Computed values

When tetragonal BiPd₂Y₅ (I4/mcm, #140) is calculated with r²SCAN, the unscreened plasma energy of free electrons is 1.90 eV, the lowest plasmon is 12.79 eV, the plasmonic quality −ε1/ε2 at 633 nm is 0.28, the sunlight absorbed by an opaque piece is 47 %, the daylight through a 10 nm film is 42 % and the width of hyperbolic range is 0.00 eV.
We ran r²SCAN on tetragonal Bi₂PTi₄ (I4/mcm, #140) and found that its unscreened plasma energy of free electrons is 2.31 eV, its least unscreened plasma energy over polarisations is 1.96 eV, its lowest plasmon is 17.95 eV, its sunlight absorbed by an opaque piece is 47 %, its daylight through a 10 nm film is 26 % and its width of hyperbolic range is 0.00 eV.
We ran r²SCAN on tetragonal Ca₄ScSn₃ (I4/mcm, #140) and found that its unscreened plasma energy of free electrons is 2.21 eV, its least unscreened plasma energy over polarisations is 0.48 eV, its lowest plasmon is 12.16 eV, its interband onset is 0.44 eV, its sunlight absorbed by an opaque piece is 54 % and its daylight through a 10 nm film is 24 %.
We ran r²SCAN on monoclinic Ca₃Ga₂Si₂ (C2/m, #12) and found that its unscreened plasma energy of free electrons is 2.99 eV, its least unscreened plasma energy over polarisations is 2.05 eV, its lowest plasmon is 13.18 eV, its sunlight absorbed by an opaque piece is 55 %, its daylight through a 10 nm film is 35 % and its width of hyperbolic range is 0.24 eV.
When hexagonal In₂LaRh₃ (P6/mmm, #191) is calculated with r²SCAN, the unscreened plasma energy of free electrons is 4.93 eV, the least unscreened plasma energy over polarisations is 3.74 eV, the lowest plasmon is 9.78 eV, the sunlight absorbed by an opaque piece is 44 %, the daylight through a 10 nm film is 31 % and the width of hyperbolic range is 0.00 eV.
We ran r2SCAN+rVV10 on AuAsSe (Cm) and found that its unscreened plasma energy of free electrons is 2.86 eV, its least unscreened plasma energy over polarisations is 1.70 eV, its lowest plasmon is 11.74 eV, its interband onset is 0.48 eV, its sunlight absorbed by an opaque piece is 51 % and its daylight through a 10 nm film is 29 %.
When orthorhombic Cu₃GaLa₃ (Cmcm, #63) is calculated with r²SCAN, the unscreened plasma energy of free electrons is 2.55 eV, the least unscreened plasma energy over polarisations is 2.21 eV, the lowest plasmon is 12.18 eV, the plasmonic quality −ε1/ε2 at 633 nm is 0.44, the sunlight absorbed by an opaque piece is 36 % and the daylight through a 10 nm film is 26 %.
When rhombohedral Al₄C₅Hf₂ (R-3m, #166) is calculated with r²SCAN, the unscreened plasma energy of free electrons is 2.35 eV, the least unscreened plasma energy over polarisations is 1.08 eV, the lowest plasmon is 20.31 eV, the sunlight absorbed by an opaque piece is 65 %, the daylight through a 10 nm film is 38 % and the width of hyperbolic range is 0.01 eV.